Simulation summary

Ca3MgSe4 (space group Cmmm) by r2SCAN -> total magnetic moment 0.00 μB/formula unit
Re2Be3B (space group P63/mmc) by PBE -> total moment μ<sub>tot</sub> 0.00 μB per formula unit
K<sub>3</sub>EuV<sub>2</sub>O<sub>8</sub> (space group P2<sub>1</sub>/m) by r2SCAN -> magnetic moment per formula unit 6.00 μB
ZrTe2 (space group P-3m1) by vdW-DF-cx -> total spin moment 0.00 μB/formula unit